DFT results

L-SbOF, S-on-F substitution / r²SCAN+rVV10 with HSE06 band edges (remark: further charges may be stable) / trap depth E_c − E_t (+3/+1) 3.71 eV / trap level E_t − E_v (0/-1) 1.28 eV / trap depth E_c − E_t (0/-1) 2.91 eV
cubic Hf3MgC4 in No. 221 / WC / volume 12 Å³/atom
(001)-oriented cubic In4Ni4Ca3 surface in No. 217, 11.5 Å thick layer / HISS (remark: doubtful: it includes the strain energy of another functional's geometry) / surface energy per unit area 1.1 J m⁻²
ZnV2Cl6 in C2/m / r²SCAN+U+rVV10 / electron effective mass m* 0.66 m0
melt-quenched amorphous Si18.2Ge6.3Nb5Ga3.6O66.9 / r²SCAN+rVV10 (remark: a learned potential made the glass; this method failed its lab check; its conductivities tend to be low) / thermal conductivity (Allen-Feldman, 100 K) 0.391 W/(m K) / thermal conductivity (Allen-Feldman, 150 K) 0.507 W/(m K) / thermal conductivity (Allen-Feldman, 200 K) 0.580 W/(m K) / thermal conductivity (Allen-Feldman, 250 K) 0.632 W/(m K) / thermal conductivity (Allen-Feldman, 400 K) 0.725 W/(m K) / thermal conductivity (Allen-Feldman, 500 K) 0.759 W/(m K)
monoclinic RuZrO4 in No. 14 / r2SCAN meta-GGA / maximum magnetic moment on an individual atom 1.05 Bohr magnetons / magnetization 0.00 T / E(lowest non-FM order) − E(FM) -117 meV per magnetic atom
VOF in P21/c / r²SCAN+U / magnetization 0.71 T
Fm-3m ZrO2(111) on Fm-3m Rb2SnCl6(111) / r²SCAN+rVV10 with HSE06 band edges / valence band offset ΔE_v (positive if lower in Rb2SnCl6) 0.48 eV / conduction band offset ΔE_c (positive if lower in Rb2SnCl6) 1.70 eV
Sc4PdAg2Ga in R-3m / r2SCAN meta-GGA (remark: metallic, and in good metals electrons carry most of the heat) / K/G 2.66 / v_l 4.81 km/s / transverse speed of sound 2.41 km/s / average sound speed v_avg 2.70 km/s / Debye temp. 301 K / minimum lattice thermal conductivity κ_min 0.75 W/(m K)
tetragonal CrCa2O3I in No. 129 / rVV10 (remark: without LO-TO splitting) / ω_max(Γ) 691 1/cm
trigonal IrLu2Ba3O9 in No. 164 / r2SCAN meta-GGA / net spin moment 0.0 Bohr magnetons per atom
orthorhombic FeLaSi2 in No. 63 / r2SCAN meta-GGA / elastic stiffness constant C44 77.3 GPa / elastic stiffness constant C55 80.9 GPa / elastic stiffness constant C66 81.4 GPa